DFT results

Q: What does r2SCAN give for Na2CaEuF8 [I-4m2, No. 119]?
A: The europium site moment is 5.54 Bohr magnetons.